First-principles data

compound, space group, theory, states at the Fermi level [per eV per atom]
PtTi2Te6, #162, r2SCAN+rVV10, 0.41
YPdCuZn, #160, r²SCAN, 0.51